TaSrO2N (Ima2, orthorhombic) | DFT (r2SCAN) | largest electrons' part of the Pockels coefficient: 1.34 pm/V
Ba3GeO5 (R3m, rhombohedral) | DFT (r2SCAN) | largest electrons' part of the Pockels coefficient: 1.88 pm/V